(010) Nd3ZnN surface (#62)
functional: r2SCAN
r2SCAN molecular adsorption energy of H2: -0.24 eV